Simulation summary

formula	symmetry	theory	volume of the unit cell [Å³]	number of atoms in the cell
tetragonal As1 S1 Sc1	P4/nmm	GGA-PBEsol	105.5	6